Calculated properties

| compound | symmetry | method | remark | result |
|---|---|---|---|---|
| Tl2U3S8 | C2/m | r2SCAN+rVV10 | - | number of 3p electrons per sulfur atom in filled states 4.4; occupied S 3p band center relative to the Fermi level -2.80 eV |
| Na2SeO3 | P21/c | r2SCAN shifted to the HSE06 gap | - | photon energy at which the direct absorption coefficient reaches 1 μm⁻¹ 5.76 eV; calculated onset energy in excess of the band gap Eg 0.05 eV; photon energy at which the direct absorption coefficient reaches 10 μm⁻¹ 6.01 eV; direct absorption coefficient at 589 nm 0.00 per μm; maximum theoretical PV efficiency for a 0.5-micrometer-thick absorber (direct absorption only) 0.0 % |
| a-Ti0.7Mg0.3O1.7 on top of In2AsP | - | dielectric-dependent PBE0 | a learned potential made the glass; this method failed its lab check | calculated Eg,ins 4.979 eV |
| rubidium cobalt fluoride (Rb2CoF4) | I4/mmm | r2SCAN+U | - | maximum phonon wavenumber 480 cm-1; frequency of the highest longitudinal optical (LO) mode at the Γ point 451 cm-1; ⟨ωph⟩ 195 cm-1; Debye temperature from the mean phonon frequency 373 K; largest gap in the phonon spectrum 0 cm-1; energy of zero-point lattice vibrations 36.2 meV/atom |